Calculated properties

compound	space group	case	theory	remark	formation energy [eV]
TmAl3(BO3)4	R32	neutral O vacancy, O-rich	r2SCAN+rVV10	-	7.02
La2Rh4ZnGe3	No. 115	neutral rhodium on the germanium site (5-fold site), 30-atom supercell, elemental reference states	hybrid DFT (HSE06)	doubtful: it includes the strain energy of another functional's geometry	2.09
Ca4MgGa3	No. 123	neutral vacant gallium site (site 3 of 3), 32-atom supercell, elemental reference states	DFT (r2SCAN)	-	1.00
Ta3W3Mo2	P-1	neutral Mo-on-Ta antisite (next to 2 Mo and 6 W), 32-atom cell, from the pure elements	optB88-vdW	doubtful: it includes the strain energy of another functional's geometry	0.15
In5AlP3Sb3	Cm	neutral P-on-In antisite (site 3 of 5), 36-atom cell, from the pure elements	optPBE-vdW	doubtful: it includes the strain energy of another functional's geometry	1.59
MgV2O4	I41/a	neutral V vacancy, V-rich	r2SCAN+U	-	3.98
Ba2CaSnTe4	No. 10	neutral vacant calcium site, 32-atom supercell, elemental reference states	SevenNet-0 (machine-learned potential)	-	3.54
Zr5Sn3O	No. 193	neutral vacant oxygen site, oxygen chemical potential at its upper limit	DFT (r2SCAN)	-	4.97
HfMoN2	P-6m2	neutral N-on-Mo antisite, 32-atom cell, from the pure elements	hybrid DFT (HSE06)	doubtful: it includes the strain energy of another functional's geometry	0.78
carborundum	No. 156	neutral vacant silicon site, Wyckoff 1b, x = 1/3, y = 2/3, z = 0.2, under silicon-rich conditions	DFT (r2SCAN)	-	7.59
Au4Ag5InSn2	No. 156	neutral silver on the indium site, 48-atom supercell, elemental reference states	r2SCAN+rVV10	doubtful	-0.19
LiNbO3-type magnesium titanium trioxide	-	neutral vacant oxygen site, oxygen chemical potential at its upper limit	DFT (r2SCAN)	-	6.50
Sr2Al6O11	No. 58	neutral vacant strontium site, Wyckoff position 4g (0.04, 0.15, 0), Sr-rich limit	DFT (r2SCAN)	-	10.07
Mg3BN3	P4/mmm	neutral Mg vacancy, site 2h at 0.5 0.5 0.26, Mg-rich	DFT (r2SCAN)	-	2.41
Hf6NiSe2	No. 157	neutral vacant hafnium site (11-fold site), 27-atom supercell, elemental reference states	TM	doubtful: it includes the strain energy of another functional's geometry	2.01
AgRh5Se8	I-4m2	neutral Rh vacancy (4-fold site), 28-atom cell, from the pure elements	r2SCAN+SOC	-	0.55
Pd2AuZn3	P4/mmm	neutral Pd-on-Au antisite, 24-atom cell, from the pure elements	DFT (LDA)	doubtful: it includes the strain energy of another functional's geometry	-0.57
Al4HfZr2C6	No. 160	neutral vacant hafnium site, 52-atom supercell, elemental reference states	DFT (PBEsol)	-	9.07
Ga2Al2P3Sb	No. 5	neutral phosphorus on the aluminum site, 32-atom supercell, elemental reference states	TPSS	doubtful: it includes the strain energy of another functional's geometry	2.67
Fe5Ir3	No. 65	neutral vacant iron site, iron chemical potential at its upper limit	DFT (r2SCAN)	-	1.59
YNiO3	R-3c	neutral Ni-on-Y antisite, 40-atom cell, from the pure elements	DFT (r2SCAN)	doubtful: the cell's symmetry or starting geometry may have kept it from a lower structure	9.29
IrCo4Al5	No. 65	neutral vacant aluminum site (next to 6 Al and 8 Co), 40-atom supercell, elemental reference states	PET-OMat-S (machine-learned potential)	-	3.13
Cs3MnO3	P1	neutral Cs vacancy (5-fold site), 28-atom cell, from the pure elements	DFT (PBEsol)	-	0.74
Ga2B5P6Sb	R3m	neutral Ga vacancy (4-fold site), 42-atom cell, from the pure elements	PET-OMAD-S (machine-learned potential)	-	1.65